DFT results

DFT (PBEsol) run on PtRuCd6C2 (P4/mmm) (remark: another spin order may be lower) finished: total magnetic moment = 0.97 μB per formula unit
DFT (PBE) run on NiPtFe2 (I4/mmm) finished: magnetic moment per formula unit = 6.55 μB
r2SCAN+rVV10 run on KCdPuBr6 (P-31c) finished: magnetic moment = 5.00 μB/formula unit
r2SCAN meta-GGA run on Al3PdMg5 (P-62m) finished: total magnetic moment = 0.00 μB per formula unit
optB88-vdW run on Mn3Al2Sn (P-3m1) (remark: another spin order may be lower) finished: net magnetic moment = 8.09 μB/formula unit
r2SCAN meta-GGA run on ZrTh3Li8Te12 (C2) finished: total spin moment = 0.00 μB per formula unit
r2SCAN meta-GGA run on Cd2PI (Pna21) finished: magnetic moment per formula unit = 0.00 μB
r2SCAN+rVV10 run on WReTe2 (Pm) finished: total magnetic moment per formula unit = 0.00 μB
DFT-LDA run on Cr5MgSe8 (F-43m) finished: total spin moment per formula unit = 15.99 μB
AM05 run on NiMnSTe (P3m1) (remark: another spin order may be lower) finished: magnetic moment = 3.15 μB/formula unit
r2SCAN meta-GGA run on Fe5Pt4Ni (P4/mmm) (remark: another spin order may be lower) finished: total spin moment = 17.75 μB/formula unit
r2SCAN meta-GGA run on Si2BON3 (R32) finished: magnetic moment = 0.00 μB/formula unit